Simulation summary

GaInK2Br4 [P2/m, no. 10] by r2SCAN+rVV10 → cell volume 272.6 Å³, number of formula units Z 1
Ni3O2 [R-3m] by PET-OMAD-S (machine-learned potential) → cell volume (hexagonal axes, Z = 3) 162.8 Å³, volume per atom 10.85 Å³
ReSnTe4 [P-6m2, no. 187] by optB88-vdW → cell volume 182.4 Å³, number of atoms in the cell 6
TiSnBa2O6 [Fm-3m, no. 225] by MACE-MPA-0 (machine-learned potential) → cell volume 550.7 Å³, number of atoms in the cell 40
AlIn3P2As2 [P3m1, no. 156] by r2SCAN meta-GGA → cell volume 205.3 Å³, number of formula units Z 1
Al3PtLa2CaGe2 [Amm2, no. 38] by DFT (PBEsol) → cell volume 383.0 Å³, number of formula units Z 2
TmCa3Sb3 [Cc, no. 9] by r2SCAN+rVV10 → cell volume 810.0 Å³, number of atoms in the cell 28
Mo4SSe5Te2 [Pm, no. 6] by PBE+D3(BJ) → cell volume (12 atoms) 245.4 Å³
GaBNAs [P-6m2, no. 187] by HSE06+D3 → cell volume 66.62 Å³, number of formula units Z 1, volume per atom 16.66 Å³
HgMgTe2 [I-42d, no. 122] by HSE06 hybrid DFT → cell volume (16 atoms) 552.3 Å³
InCa2KBr6 [R3, no. 146] by DFT (PBEsol) → cell volume (hexagonal axes, 30 atoms) 1014 Å³
Hf4GaPb2N2 [P63/mmc] by r2SCAN meta-GGA → cell volume (Z = 2) 337.7 Å³
Al2CaS4 [I-4, no. 82] by r2SCAN+rVV10 → cell volume (14 atoms) 315.0 Å³
Zr6Mg2N9 [Cmcm, no. 63] by r2SCAN meta-GGA → cell volume 805.1 Å³, number of formula units Z 4, volume per atom 11.84 Å³
BaIrRh2In4 [R-3m] by DFT (PBEsol) → cell volume (hexagonal axes) 528.1 Å³, number of formula units Z 3
Rb2LaIO6 [R-3m] by r2SCAN meta-GGA → cell volume (hexagonal axes) 1070 Å³, number of atoms in the cell 60
Sc3SnN [Pm-3m] by r2SCAN meta-GGA → cell volume 87.80 Å³, number of formula units Z 1, volume per atom 17.56 Å³
CaSn2S3 [P-3m1] by r2SCAN meta-GGA → cell volume 146.6 Å³, number of formula units Z 1
KN3 [Pa-3, no. 205] by r2SCAN+rVV10 → cell volume (Z = 4) 298.4 Å³
1T-NbTe2 [P-3m1, no. 164] by r2SCAN+rVV10 → cell volume 81.63 Å³, number of formula units Z 1, volume per atom 27.21 Å³
Sr2RuTaO6 [P4/mmm] by DFT (PBE) → cell volume 130.4 Å³, number of atoms in the cell 10
Mo4SnPb3O16 [R3] by PET-OMAD-S (machine-learned potential) → cell volume (hexagonal axes) 1173 Å³, number of atoms in the cell 72, volume per atom 16.30 Å³
AuHgPd4Zr2 [Cmmm, no. 65] by HSE06 hybrid DFT → cell volume 271.8 Å³, number of formula units Z 2, volume per atom 16.99 Å³
trigonal Y2O2S by r2SCAN+rVV10 → cell volume 81.50 Å³, number of formula units Z 1, volume per atom 16.30 Å³